Simulation summary

When PbFe<sub>3</sub>(PO<sub>4</sub>)(SO<sub>4</sub>)(OH)<sub>6</sub> in R3m is calculated with r2SCAN + spin-orbit coupling, the magnetocrystalline anisotropy coefficient is 0.084 MJ/m³ and the magnetic anisotropy energy (MAE) is 0.045 meV per magnetic atom.
We ran r2SCAN + spin-orbit coupling on Fe2IrPd in P4/mmm and found that its magnetocrystalline anisotropy coefficient is -4.31 MJ/m³ and its magnetic anisotropy energy (MAE) is -0.73 meV per magnetic atom.
When La4Mn3Sb8 in I-42m is calculated with r2SCAN + spin-orbit coupling, the magnetocrystalline anisotropy coefficient is 0.20 MJ/m³, the magnetic anisotropy energy (MAE) is 0.17 meV per magnetic atom and the spin contribution to the magnetization is 0.13 T.
We ran r2SCAN + spin-orbit coupling on MnPtCuZn in F-43m and found that its magnetocrystalline anisotropy coefficient is 6.29 MJ/m³ and its magnetic anisotropy energy (MAE) is 2.2 meV per magnetic atom.